First-principles data

[DFT-PBE] Re2MoW (space group #123): magnetic moment = 0.00 μB per formula unit
[DFT (r2SCAN)] Sn2Pb4Sb2O13 (space group #20): magnetic moment = 0.00 μB per formula unit
[r2SCAN+rVV10] LuCsI4 (space group #82): net magnetic moment per formula unit = 0.00 μB
[DFT (r2SCAN)] VMnSb (space group P4/nmm) (remark: the magnetic order is undecided): net moment = 1.0 μB per formula unit
[DFT (r2SCAN)] Ca4SrSi2 (space group #139) (remark: the magnetic order is undecided): magnetic moment per formula unit = 0.1 μB
[DFT (r2SCAN)] ScNdCaO4 (space group #62) (remark: 4f moments left out): magnetic moment = 0.00 μB/formula unit
[DFT (r2SCAN)] Gd2S3-type Sc2O3 (space group #62): total spin moment = 0.00 μB per formula unit
[DFT (r2SCAN)] InPd4Mn2Sb (space group #166): total magnetic moment = 8.90 μB/formula unit